With r²SCAN+rVV10, we obtain for Tl<sub>2</sub>BaSe<sub>2</sub> (R-3m) an electron mass (in the ab plane) of 0.39 m_e and an electron mass (along c) of 0.83 m_e.
Calculations on Zn<sub>3</sub>CdO<sub>2</sub>S<sub>2</sub> (C2) with r²SCAN+D3(BJ)-ATM (remark: doubtful: it includes the strain energy of another functional's geometry) yield an energy of formation of -1.20 eV/atom.
With r²SCAN with spin–orbit coupling, we obtain for holes in Al3O3N (Pnma) a Seebeck coefficient at 600 K (doping 1e+18 per cm³) of 720 μV/K, a Seebeck coefficient at 600 K (doping 1e+19 per cm³) of 522 μV/K, a Seebeck coefficient at 600 K (doping 1e+20 per cm³) of 326 μV/K and a Seebeck coefficient at 600 K (doping 1e+21 per cm³) of 145 μV/K.
Calculations on hole carriers in cubic BaF<sub>2</sub> with HSE06 with spin–orbit coupling (remark: The holes are so heavy that they may hop rather than move in bands, which the calculation assumes) yield a highest power factor over relaxation time (300 K) of 33 ×10¹⁰ W/(m K² s), a highest power factor over relaxation time (600 K) of 31 ×10¹⁰ W/(m K² s) and a highest power factor over relaxation time (900 K) of 30 ×10¹⁰ W/(m K² s).
Calculations on PbUO<sub>2</sub>(SeO<sub>3</sub>)<sub>2</sub> (Pmc2<sub>1</sub>) with r²SCANh yield a net moment of 0.00 μB/atom.
Calculations on Sc<sub>2</sub>FeIn<sub>8</sub> (P4/mmm) with r2SCAN yield a log moment slope with log volume of 0.85 and a hydrostatic bulk modulus of 66.2 GPa.
Calculations on Sc<sub>2</sub>Ag<sub>2</sub>Cu<sub>2</sub>InGa (P-4m2) (3 + 3 superlattice) with PBEsol yield an energy of formation of -0.33 eV/atom.
Calculations on ZnSiAs<sub>2</sub> (110) [I-42d]/BeTe (110) [F-43m] with HSE06 (remark: not checked against measurements) yield a valence offset (film less substrate) of 0.08 eV and a conduction offset (film less substrate) of -0.60 eV.
With r2SCAN, we obtain for Sn substituting for Si in AlSiCN (P3m1) (1 in 18) a lattice constant a of 3.107 Å, a lattice constant c of 5.042 Å, a mean distance from the doped site to its 4 nearest neighbours of 2.072 Å and a change in volume per atom of 1.434 %.
Calculations on Ni2TiSn (Fm-3m) with r2SCAN yield a states at Fermi level with spin-orbit coupling of 0.58 per eV per atom.
With r2SCAN, we obtain for orthorhombic Cu<sub>8</sub>SiSe<sub>6</sub> a nearest neighbours (Si–Se) of 2.23 Å and a nearest neighbours (Cu–Se) of 2.36 Å.
With PBEsol, we obtain for Nb<sub>4</sub>Fe<sub>2</sub>Ge (P6/mmm) a shear modulus of 101 GPa and a Young's modulus of 260 GPa.
With LDA, we obtain for rutile SnO2 (P42/mnm) an electronic permittivity of 4.54. As measured, it has an electronic permittivity of 3.9 (rutile).
With r²SCAN+rVV10, we obtain for C<sub>10</sub>H<sub>16</sub>Cl<sub>2</sub>N<sub>4</sub>O<sub>8</sub> (P-1) a shear modulus of 7.2 GPa, a Young's modulus of 19.0 GPa, a Poisson ratio of 0.33, a density of 1.77 g/cm³, a hydrostatic bulk modulus of 16.2 GPa and a universal anisotropy index of 4.4.
Calculations on the (001) face of Sr<sub>2</sub>Cu(AsO<sub>4</sub>)<sub>2</sub> (C2/m) (O-terminated, with O and Sr beneath, from the bulk band edges) with r2SCAN yield a surface electron affinity of 4.49 eV.
Calculations on the point defect Ga<sub>Hg</sub> in Ag<sub>2</sub>HgGeSe<sub>2</sub>Te<sub>2</sub> (C2) (1 in 4) with HSE06 (remark: doubtful: it includes the strain energy of another functional's geometry) yield a substitution energy of -0.03 eV.